Simulation summary

DFT-r2SCAN gives Ba2Au3Zn4Bi (P-4m2) a lightness in the CIE L*a*b* color space of 82, an a* value of -4, a colour coordinate b* of 4 and a C* of 5.
DFT-r2SCAN predicts that TaVMo6 (Cmmm) has a lightness in the CIE L*a*b* color space of 81, an a* value of 1, a colour coordinate b* of 0.00 and a C* of 1.
DFT-r2SCAN gives Mn2VGa (P4/mmm) a lightness in the CIE L*a*b* color space of 76, an a* value of 2, a colour coordinate b* of -1 and a C* of 2.
DFT-r2SCAN gives ZrNi6Al (P4/mmm) a lightness in the CIE L*a*b* color space of 83, an a* value of 1, a colour coordinate b* of 5 and a C* of 6.
DFT-r2SCAN predicts that NbWMo2 (Immm) has a lightness in the CIE L*a*b* color space of 81, an a* value of 1, a colour coordinate b* of -1 and a C* of 1.
DFT-r2SCAN predicts that VNi6Pt (P-6m2) has a lightness in the CIE L*a*b* color space of 85, an a* value of 0.00, a colour coordinate b* of 2 and a C* of 2.
DFT-r2SCAN predicts that LaPd6Zn (P4/mmm) has a lightness in the CIE L*a*b* color space of 75, an a* value of 3, a colour coordinate b* of -3 and a C* of 4.
DFT-r2SCAN gives Fe6RhPd (Cmmm) a lightness in the CIE L*a*b* color space of 80, an a* value of 2, a colour coordinate b* of 4 and a C* of 4.
DFT-r2SCAN predicts that SrAgAs (P-62m) has a lightness in the CIE L*a*b* color space of 68, an a* value of -1, a colour coordinate b* of -8 and a C* of 8.
r²SCAN+rVV10 predicts that LaYGeS (R3m) has a lightness in the CIE L*a*b* color space of 64, an a* value of 1, a colour coordinate b* of 1 and a C* of 2.
DFT-r2SCAN gives ZrTi2C3 (P-3m1) a lightness in the CIE L*a*b* color space of 73, an a* value of 0.00, a colour coordinate b* of 2 and a C* of 2.
DFT-r2SCAN predicts that CaYPtGa (Amm2) has a lightness in the CIE L*a*b* color space of 78, an a* value of 4, a colour coordinate b* of 8 and a C* of 9.
DFT-r2SCAN gives MgZrPdAu (F-43m) a lightness in the CIE L*a*b* color space of 72, an a* value of 1, a colour coordinate b* of 5 and a C* of 5.
DFT-r2SCAN predicts that Ca2MgPt4Sb3 (P-4m2) has a lightness in the CIE L*a*b* color space of 74, an a* value of -3, a colour coordinate b* of 10 and a C* of 11.
DFT-r2SCAN predicts that PtGe4 (P4/nbm) has a lightness in the CIE L*a*b* color space of 85, an a* value of 0.00, a colour coordinate b* of 1 and a C* of 1.
DFT-r2SCAN predicts that La2MgRh4Sb3 (P-4m2) has a lightness in the CIE L*a*b* color space of 74, an a* value of -3, a colour coordinate b* of 0.00 and a C* of 3.
DFT-r2SCAN predicts that ScRh2Ge (P4/mmm) has a lightness in the CIE L*a*b* color space of 76, an a* value of 0.00, a colour coordinate b* of -4 and a C* of 4.
DFT-r2SCAN predicts that Mg2Cu3Zn (P63/mmc) has a lightness in the CIE L*a*b* color space of 89, an a* value of 0.00, a colour coordinate b* of 6 and a C* of 6.
DFT-r2SCAN gives Sc3Pd2Al9 (Immm) a lightness in the CIE L*a*b* color space of 80, an a* value of 1, a colour coordinate b* of 3 and a C* of 3.
DFT-r2SCAN predicts that ThCu4Al8 (I4/mmm) has a lightness in the CIE L*a*b* color space of 85, an a* value of 0.00, a colour coordinate b* of 0.00 and a C* of 1.
r²SCAN+rVV10 predicts that Ce3MnBi5 (P63/mcm) has a lightness in the CIE L*a*b* color space of 77, an a* value of 0.00, a colour coordinate b* of 4 and a C* of 4.
r²SCAN+rVV10 gives BaBi3 (C2/m) a lightness in the CIE L*a*b* color space of 79, an a* value of -1, a colour coordinate b* of -1 and a C* of 1.
r²SCAN+rVV10 gives Sn5Te4Se (I4/mmm) a lightness in the CIE L*a*b* color space of 88, an a* value of 1, a colour coordinate b* of 3 and a C* of 3.
DFT-r2SCAN gives V6C3N (R3) a lightness in the CIE L*a*b* color space of 80, an a* value of 0.00, a colour coordinate b* of 3 and a C* of 3.